With DFT (r2SCAN), we obtain for Cu6S5Se [C222, no. 21] a cell volume V (Z = 2) of 424.3 Å³ and a volume per atom of 17.68 Å³.
With PET-OMAD-S (machine-learned potential), we obtain for SnAgPdBaGe [Imm2, no. 44] a unit cell volume (Z = 2) of 231.8 Å³.
With DFT (PBEsol), we obtain for Os2Re4Ti13Sc2B18 [Cmmm, no. 65] a unit cell volume (Z = 2) of 817.4 Å³.
With DFT (r2SCAN), we obtain for NbZrLaO6 [P312, no. 149] a unit cell volume of 129.7 Å³, a number of formula units Z of 1 and a volume per atom of 14.41 Å³.
With DFT (r2SCAN), we obtain for Al3AsS3 [Cm, no. 8] a cell volume V of 313.5 Å³ and a number of formula units Z of 2.
Calculations on SbGa2NAs2 [Imm2, no. 44] with DFT (PBEsol) yield a unit cell volume (Z = 2) of 246.9 Å³ and a volume per atom of 20.57 Å³.
Calculations on SnRhTa [P-62m, no. 189] with DFT (r2SCAN) yield a conventional cell volume (Z = 3) of 155.1 Å³.
With DFT (r2SCAN), we obtain for Cs2TlInF6 [Fm-3m] a unit cell volume (Z = 4) of 845.6 Å³.
Calculations on Zn4Mg3S5Se2 [R3m, no. 160] with DFT (PBEsol) yield a unit cell volume (hexagonal axes, 42 atoms) of 902.1 Å³.
With MACE-MPA-0 (machine-learned potential), we obtain for NbScMg2O6 [Fm-3m, no. 225] a unit cell volume of 523.7 Å³ and a number of atoms in the cell of 40.
With r²SCAN+rVV10, we obtain for C32H16CuF12N8Sb2 [P-1, no. 2] a conventional cell volume of 777.4 Å³ and a number of formula units Z of 1.
Calculations on BaCaZr2O6 [P4/mmm] with rigid-ion Morse (force field) yield a unit cell volume of 143.9 Å³, a number of formula units Z of 1 and a volume per atom of 14.39 Å³.
With PET-MAD-S 1.6+D3(BJ) (machine-learned potential), we obtain for ZrFr2H6 [P-3m1, no. 164] a cell volume V (9 atoms) of 183.0 Å³ and a volume per atom of 20.33 Å³.
Calculations on Nb5HfGe6Sb5Te [P4mm, no. 99] with DFT (r2SCAN) yield a volume of the unit cell (Z = 1) of 351.2 Å³ and a volume per atom of 19.51 Å³.
With r²SCAN+D4, we obtain for As2O2Cl6 [P21/c] a cell volume of 472.6 Å³, a number of atoms in the cell of 20 and a volume per atom of 23.63 Å³.
With hybrid DFT (HSE06), we obtain for AuTa4 [I4/m, no. 87] a cell volume (Z = 2) of 179.1 Å³.
Calculations on Bi2CdI2 [R-3m] with r²SCAN+D4 yield a volume of the unit cell (hexagonal axes, 15 atoms) of 572.6 Å³ and a volume per atom of 38.17 Å³.
With DFT (PBEsol), we obtain for AuAg3Te2 [R32, no. 155] a unit cell volume (hexagonal axes) of 499.6 Å³ and a number of atoms in the cell of 18.
With r²SCAN+D3(BJ), we obtain for niobium disulfide (NbS2) [R-3m, no. 166] a unit-cell volume (hexagonal axes) of 178.3 Å³, a number of atoms in the cell of 9 and a volume per atom of 19.81 Å³.
With hybrid DFT (HSE06), we obtain for Au5La [F-43m, no. 216] a unit-cell volume of 489.4 Å³ and a number of formula units Z of 4.
Calculations on Sc2Cl2IBr3 [P1] with rVV10 yield a conventional cell volume (8 atoms) of 247.8 Å³.
With DFT (r2SCAN), we obtain for GaV3O6 [R3, no. 146] a unit cell volume (hexagonal axes) of 299.2 Å³ and a number of formula units Z of 3.
With DFT (r2SCAN), we obtain for BiAuRb2 [Cmcm, no. 63] a cell volume V (16 atoms) of 636.6 Å³ and a volume per atom of 39.79 Å³.
Calculations on Li [Im-3m] with DFT (PBEsol) (remark: doubtful: the k-mesh, or the interpolation on it, may be too coarse) yield a volume of the conventional unit cell of 40.59 Å³ and a number of atoms in the cell of 2.